DFT results

We ran r²SCAN on Co$_{3}$Pd (space group P$\bar{6}$m2) and found that its volume is 12 Å³ per atom.
We ran r²SCAN on Ca2CuAu (space group Amm2) and found that its absorption of a small sphere in water (400 to 700 nm) is 34 μm²/μm³ and its absorption of a small sphere in water (700 to 1350 nm) is 7.1 μm²/μm³.
When Ba2Pd7Al12 (space group P-6) is calculated with r²SCAN, the shear modulus is 33.7 GPa, the Young's modulus is 90.7 GPa, the Poisson ratio is 0.35, the density is 5.94 g/cm³, the hydrostatic bulk modulus is 98.5 GPa and the universal anisotropy index is 0.14.
We ran r²SCAN+rVV10 with HSE06 band edges on I4/mmm In(110) on P-31m BaSb2O6(10-12) (remark: this method failed a lab check: a barrier's change between two metals on one substrate) and found that its electron barrier is 0.88 eV and its hole barrier is 3.99 eV.
When AlOZr$_{6}$ (space group R$\bar{3}$) is calculated with r²SCAN, the lattice constant a is 8.477 Å, the lattice constant c is 7.645 Å, the density is 6.180 g/cm³ and the mean distance to the nearest neighbour is 2.374 Å.
When Ge$_{2}$MgP$_{4}$Zn (space group I$\bar{4}$) (on the lattice of MgCdGe2P4) is calculated with r²SCAN, the lowest optical phonon at the zone centre (negative if imaginary) is 105.9 cm⁻¹, the mean electronic relative permittivity is 9.846 and the long-wavelength refractive index (mean over directions) is 3.138.
We ran r²SCAN on Mg$_{4}$PdRhSi$_{2}$ (space group P$\bar{6}$m2) and found that its calculated band gap is 0.0 eV.
We ran r²SCAN + spin-orbit coupling on AuNiPt$_{4}$ (space group P4/mmm) and found that its magnetic anisotropy constant is -2.80 MJ/m³, its magnetic anisotropy energy is -1.6 meV per magnetic atom and its spin magnetisation is 0.25 T.
We ran r²SCAN on Nb4GeB2As (space group P-6m2) and found that its field gradient Vzz (Ge) is -14.6 ×10²¹ V/m², its field gradient's asymmetry (Ge) is 0.00, its quadrupole coupling size (Ge) is 69.2 MHz, its highest NQR line (Ge) is 11.5 MHz, its field gradient Vzz (B) is -0.07 ×10²¹ V/m² and its field gradient's asymmetry (B) is 0.00.
When pyrite-type rhodium diselenide (space group Pa$\bar{3}$) is calculated with r²SCAN, the interband ε2 (3 eV) is 17 and the interband ε2 (5 eV) is 7.5.
We ran r²SCAN+rVV10 on stannous monofluorophosphate (SnPO$_{3}$F) (space group P2$_{1}$/c) and found that its energy of formation is -2.3 eV per atom.
We ran GGA-PBEsol on PdV$_{5}$ (space group Cmmm) (-1.5% uniaxial strain along [001]) and found that its density of states within about 0.2 eV of the Fermi level is 0.873 states/eV per atom, its energy relative to the unstrained cell is 1.793 meV/atom and its uniaxial stress, positive in tension is -3.284 GPa.